{"formula": "BaSr2S3", "sg": "Immm", "xc": "r2SCAN+rVV10", "mean force-constant self-term for Ba [N/m]": 90, "mean force-constant self-term for Sr [N/m]": 77, "mean force-constant self-term for S [N/m]": 74}
{"formula": "MnO2", "sg": "I4/m", "xc": "r2SCAN+U", "mean force-constant self-term for Mn [N/m]": 457, "mean force-constant self-term for O [N/m]": 261}